{"compound": "orthorhombic Ba₃S₅V", "space_group": "Pnma", "method": "r2SCAN+rVV10", "effective mass of electrons along the crystallographic b axis [m_e]": 12, "me*[001] [m_e]": 14, "electron effective mass along a [m_e]": 28}
{"compound": "rhombohedral Be₃Nb", "space_group": "R3̄m", "method": "DFT (r2SCAN)", "a-axis length [Å]": 4.562, "lattice constant c [Å]": 21.00, "observed": "a = 4.561, c = 21.05 Å (hR12)"}
{"compound": "Cs2TlBiF6", "space_group": "Fm-3m", "system": "electrons", "method": "HSE06 with spin–orbit coupling", "Seebeck coefficient S at room temperature and doping concentration 1e+18 cm⁻³ [μV/K]": -389, "Seebeck coefficient S at room temperature and doping concentration 1e+19 cm⁻³ [μV/K]": -200, "Seebeck coefficient S at room temperature and doping concentration 1e+20 cm⁻³ [μV/K]": -64}
{"compound": "monoclinic AgAuTe₄", "space_group": "P2/c", "system": "electrons as charge carriers", "method": "HSE06 with spin–orbit coupling", "highest power factor normalised by the relaxation time at room temperature with a Seebeck coefficient of magnitude no less than 100 microvolts per K [×10¹⁰ W/(m K² s)]": 4.3, "highest power factor normalised by the relaxation time at 600 K with a Seebeck coefficient of magnitude no less than 100 microvolts per K [×10¹⁰ W/(m K² s)]": 34}
{"compound": "trigonal HfLaO₆Sb", "space_group": "P312", "method": "DFT (r2SCAN)", "min. optical phonon freq. at Γ (imag. as negative) [cm⁻¹]": 98.34, "κl,avg (300 K) [W/(m·K)]": 6.147, "in-plane (⊥ c) lattice thermal conductivity at room temperature [W/(m·K)]": 6.737, "lattice thermal conductivity κL along c at room temperature [W/(m·K)]": 4.967, "isotropic average of the lattice thermal conductivity tensor at room temperature in the absence of isotopic disorder [W/(m·K)]": 6.160}
{"compound": "monoclinic PuTe₆Th₂Tl₃", "space_group": "C2/m", "method": "r2SCAN+rVV10", "electric field gradient Vzz at Th [×10²¹ V/m²]": -2.85, "asymmetry parameter of the electric field gradient at Th": 0.14, "Th quadrupolar coupling constant CQ (absolute value) [MHz]": 214, "highest Th NQR frequency [MHz]": 64.1}
{"compound": "Ca2TiIr3", "space_group": "P63/mmc", "method": "DFT (r2SCAN)", "reflectivity (450 nm) [%]": 50, "reflectivity (550 nm) [%]": 55, "reflectivity (633 nm) [%]": 58, "reflectivity (650 nm) [%]": 57}
{"compound": "In4Al3N7", "space_group": "P3", "method": "r2SCAN+rVV10", "volume [A^3/atom]": 13.0}
{"compound": "orthorhombic AlAuTe₂", "space_group": "Ibam", "system": "electrons as charge carriers", "method": "HSE06 with spin–orbit coupling", "Seebeck coefficient S at T = 900 K and doping concentration 1e+18 cm⁻³ [μV/K]": -459, "Seebeck coefficient S at T = 900 K and doping concentration 1e+19 cm⁻³ [μV/K]": -266, "Seebeck coefficient S at T = 900 K and doping concentration 1e+20 cm⁻³ [μV/K]": -110}
{"compound": "orthorhombic Cu₂La₃Sn₂", "space_group": "Immm", "system": "(100) surface plane, 8.8 Å film", "method": "DFT-LDA", "remark": "doubtful", "E_vac − EF [eV]": 3.08}
{"compound": "FrLi3S2", "space_group": "P-3m1", "system": "+2% biaxial strain in the (10-10) plane", "method": "PBEsol+SOC", "elastic strain energy [meV atom⁻¹]": 0.679, "half-trace of the in-plane stress tensor (compression negative) [GPa]": 0.221}
{"compound": "rhombohedral C₃Si₅", "space_group": "R3m", "system": "-2% uniaxial strain along [0001]", "method": "HSE12s", "calculated band-gap energy [eV]": 0.00}